compound  space group  system  method  remark  result
Au2PtZn4  R-3m  -  PET-MAD-S 1.6 (machine-learned potential)  -  lowest optical phonon at the zone centre (negative if imaginary) 37.39 cm⁻¹
La-Mn-Sn compound La4MnSn8  #25  -  r²SCAN  -  calculated band gap 0.00 eV
MgSi2B12  #62  B vacancy, site 4c at 0.35 0.25 0.35  r2SCAN with HSE06 band edges  -  zero phonon line (hole capture at charge -1) 1.57 eV; relaxation energy (hole capture at charge -1) 0.27 eV; mean phonon energy (hole capture at charge -1) 58 meV; lower bound on the Huang Rhys factor (hole capture at charge -1) 4.6; classical barrier to nonradiative capture (hole capture at charge -1) 1.58 eV; emission peak if radiative (hole capture at charge -1) 1.30 eV
Mg-Rh-Pd compound Mg4RhPd3  #166  -  r²SCAN  -  mean interband ε2 from 800 to 2500 nm 32
Ba6SeS5  C2/m  at 600 K  r2SCAN+rVV10  -  lattice thermal conductivity (a) 2.6 W/(m K); lattice thermal conductivity (b) 2.5 W/(m K); lattice thermal conductivity (c) 2.7 W/(m K)
Cu2P7 (copper phosphide)  #12  -  r2SCAN shifted to the HSE06 gap  -  refractive index at 589 nm (at 44° from c) 4.23; refractive index at 589 nm (at 26° from a) 4.38; refractive index at 589 nm (along b) 4.40
Ti-Mn-Pd compound Ti4MnPd3  #123  -  r²SCAN  -  bulk modulus 165 GPa
Li4TeO5  P-1  -  r²SCAN  -  nearest neighbours (Te–O) 1.88 Å; nearest neighbours (Li–O) 2.02 Å
W-Rh-Cu compound WRhCu2  #123  -  GGA-PBEsol  -  density of states within about 0.2 eV of the Fermi level 1.083 states/eV per atom; mean Fermi velocity 3.038 10⁵ m/s; shear modulus (Hill average) 50.66 GPa; Young's modulus (Hill average) 141.8 GPa; elastic constant C11 323.7 GPa; elastic constant C12 223.2 GPa
CoPdB2  Pmc21  -  SevenNet-l3i5 (machine-learned potential)  -  shear modulus (Hill average) 63.28 GPa; Young's modulus (Hill average) 173.5 GPa; Poisson's ratio (Hill average) 0.371; longitudinal speed of sound in a polycrystal 6.090 km/s; transverse speed of sound in a polycrystal 2.758 km/s; elastic Debye temperature 439.8 K
Sc-Cd-Pd compound ScCdPd4  #216  -  MACE-MPA-0 (machine-learned potential)  -  lowest optical phonon at the zone centre (negative if imaginary) -53.24 cm⁻¹
pyroxene-type BiGaO3 (001)  -  5.0 Å film  PET-OMat-S+D3(BJ) (machine-learned potential)  -  surface energy 1.12 J/m²
SnSiGe2  Pmm2  -  LDA  -  volume 24.2 Å³ per atom
LiH3S2  C2/m  -  HSE06+BSE  -  binding energy of the lowest direct exciton 0.990 eV; energy of the lowest bright exciton 4.288 eV; refractive index at 589 nm with excitons 1.994
In2CrTeO8  Cmmm  at 600 K  r²SCAN  -  lattice thermal conductivity 8.4 W/(m K); isotopically pure lattice thermal conductivity 8.4 W/(m K); lattice thermal conductivity in 100 nm grains 6.2 W/(m K); lattice thermal diffusivity 2.6 mm²/s; isochoric heat capacity 3.25 MJ/(m³ K); heat capacity weighted anharmonic linewidth percent of frequency 3.0
non-crystalline Si23As10Te67  -  -  r2SCAN with HSE06's shift  a learned potential made the glass  refractive index at 1550 nm 3.393
YInO3(10-10) (P63cm) on top of GdInO3(10-10) (P63cm)  -  -  r2SCAN+rVV10 with HSE06 band edges  4f levels left out  valence offset (film less substrate) -0.01 eV; conduction offset (film less substrate) 0.02 eV
La2Sn2O7(100) (Fd-3m)/KF(100) (Fm-3m) junction  -  -  r2SCAN+rVV10  -  shortest distance across 2.08 Å
Zr6NiSe2 (zirconium nickel selenide)  #189  -  r²SCAN  -  interband ε2 (0.5 eV) 66; interband ε2 (0.75 eV) 40; interband ε2 (1 eV) 40; interband ε2 (1.25 eV) 39; interband ε2 (1.5 eV) 33; interband ε2 (2 eV) 22
lithium superoxide  #61  -  r²SCAN  -  magnetic moment 0.00 μB per atom
Ti5O2 (titanium oxide)  #15  -  MACE-MPA-0 (machine-learned potential)  -  bulk modulus 139 GPa
Zr2IClBr4  Pm  -  r2SCAN+D3(BJ)  -  mean distance from I to its 2 nearest neighbours 2.868 Å; mean distance from Cl to its 2 nearest neighbours 2.574 Å
C28H34  #2  -  r2SCAN+rVV10  -  elastic constant (C24) 5.9 GPa; elastic constant (C25) 4.4 GPa; elastic constant (C26) 3.5 GPa; elastic constant (C34) 5.9 GPa; elastic constant (C35) 2.6 GPa; elastic constant (C36) 4.8 GPa
BaCu2Te2 (barium copper telluride)  #62  -  r²SCAN  -  Frohlich coupling (hole) 0.70; Frohlich coupling (electron) 0.83